Computed values

PdTe(10-10) (P6<sub>3</sub>/mmc)/RuSi(110) (P2<sub>1</sub>3) interface by r2SCAN+rVV10 -> minimum distance across the interface d<sub>min</sub> 2.32 angstrom, dipole-induced potential shift at the interface -0.252 eV
I4/mmm TiAl3(112) on 4H SiC(11-20) by r2SCAN+rVV10 -> minimum distance across the interface d<sub>min</sub> 2.06 angstrom, dipole-induced potential shift at the interface -0.82 eV
As<sub>2</sub>O<sub>5</sub>(100) (P2<sub>1</sub>2<sub>1</sub>2<sub>1</sub>)/InP(100) (F-43m) interface by r2SCAN+rVV10 -> minimum distance across the interface d<sub>min</sub> 1.50 angstrom
Ga(001) (Cmce)/GaAs(110) (F-43m) interface by r2SCAN+rVV10 -> minimum distance across the interface d<sub>min</sub> 2.45 angstrom, dipole-induced potential shift at the interface -0.445 eV
TiC(100) (Fm-3m)/Ag<sub>2</sub>BaGeS<sub>4</sub>(001) (I-42m) interface by r2SCAN+rVV10 -> minimum distance across the interface d<sub>min</sub> 2.29 angstrom, dipole-induced potential shift at the interface -0.185 eV
C2/m Ni3Sn4(001) on I-42m Cu2HgSiTe4(001) by r2SCAN+rVV10 -> minimum distance across the interface d<sub>min</sub> 2.52 angstrom, dipole-induced potential shift at the interface 0.153 eV
Ba<sub>2</sub>In<sub>2</sub>O<sub>5</sub>(100) (Ima2)/KMnF<sub>3</sub>(100) (Pm-3m) interface by r2SCAN+rVV10 -> minimum distance across the interface d<sub>min</sub> 2.01 angstrom
P4/mmm MnPt(001) on P-4m2 AlGaAs2(001) [zincblende (100)] by r2SCAN+rVV10 -> minimum distance across the interface d<sub>min</sub> 2.64 angstrom
YMg(100) (Pm-3m)/LaCuO<sub>2</sub>(01-12) (R-3m) interface by r2SCAN+rVV10 -> minimum distance across the interface d<sub>min</sub> 2.14 angstrom, dipole-induced potential shift at the interface 0.95 eV
NbPd<sub>3</sub>(001) (I4/mmm)/SrS<sub>2</sub>(001) (I4/mcm) interface by r2SCAN+rVV10 -> minimum distance across the interface d<sub>min</sub> 2.34 angstrom, dipole-induced potential shift at the interface -0.292 eV
Ag(111) (Fm-3m)/AlAsO<sub>4</sub>(0001) (P3<sub>1</sub>21) interface by r2SCAN+rVV10 -> minimum distance across the interface d<sub>min</sub> 2.32 angstrom, dipole-induced potential shift at the interface -0.261 eV
Cmcm ZrSi2(001) on I41/amd TiO2(112) by r2SCAN+rVV10 -> minimum distance across the interface d<sub>min</sub> 1.69 angstrom, dipole-induced potential shift at the interface -0.856 eV
Zr<sub>3</sub>AlN(001) (Cmcm)/HfO<sub>2</sub>(111) (Fm-3m) interface by r2SCAN+rVV10 -> minimum distance across the interface d<sub>min</sub> 2.17 angstrom, dipole-induced potential shift at the interface 0.34 eV
RbSmSe<sub>2</sub>(10-14) (R-3m)/SiC<sub>2</sub>N<sub>4</sub>(110) (Pn-3m) interface by r2SCAN+rVV10 -> minimum distance across the interface d<sub>min</sub> 2.25 angstrom
Na(100) (Im-3m)/MgSe<sub>2</sub>(100) (Pa-3) interface by r2SCAN+rVV10 -> minimum distance across the interface d<sub>min</sub> 2.69 angstrom, dipole-induced potential shift at the interface -1.64 eV
ScSb(100) (Fm-3m)/Sr<sub>3</sub>Ti<sub>2</sub>O<sub>7</sub>(001) (I4/mmm) interface by r2SCAN+rVV10 -> minimum distance across the interface d<sub>min</sub> 1.91 angstrom, dipole-induced potential shift at the interface 2.73 eV
Ti<sub>3</sub>AlC<sub>2</sub>(0001) (P6<sub>3</sub>/mmc)/CdF<sub>2</sub>(110) (Fm-3m) interface by r2SCAN+rVV10 -> minimum distance across the interface d<sub>min</sub> 1.98 angstrom, dipole-induced potential shift at the interface 1.03 eV
Im-3m Mo(110) on F-43m BN(110) by r2SCAN+rVV10 -> minimum distance across the interface d<sub>min</sub> 2.10 angstrom, dipole-induced potential shift at the interface -0.393 eV
NdS(100) (Fm-3m)/HfO<sub>2</sub>(001) (P4<sub>2</sub>/nmc) interface by r2SCAN+rVV10 -> minimum distance across the interface d<sub>min</sub> 2.43 angstrom, dipole-induced potential shift at the interface -1.59 eV
Na(100) (Im-3m)/PbSe(100) (Fm-3m) interface by r2SCAN+rVV10 -> minimum distance across the interface d<sub>min</sub> 2.79 angstrom
Pm-3m Ti3AlN(110) on Pnma CaSnO3(001) by r2SCAN+rVV10 -> minimum distance across the interface d<sub>min</sub> 1.88 angstrom, dipole-induced potential shift at the interface 0.66 eV
Al(111) (Fm-3m)/Sb<sub>2</sub>Te<sub>3</sub>(0001) (R-3m) interface by r2SCAN+rVV10 -> minimum distance across the interface d<sub>min</sub> 2.86 angstrom, dipole-induced potential shift at the interface -0.260 eV
Pm-3m AuZn(110) on I-42d CuAlSe2(110) by r2SCAN+rVV10 -> minimum distance across the interface d<sub>min</sub> 2.41 angstrom, dipole-induced potential shift at the interface -0.11 eV
TaN(10-11) (P-62m)/MgSiN<sub>2</sub>(010) (Pna2<sub>1</sub>) interface by r2SCAN+rVV10 -> minimum distance across the interface d<sub>min</sub> 1.82 angstrom, dipole-induced potential shift at the interface 0.370 eV